formula; space group; system; functional; calculated band gap [eV]
rhombohedral B2PSb; R3m; +1% biaxial strain in the (0001) plane; GW (G0W0@PBE); 0.94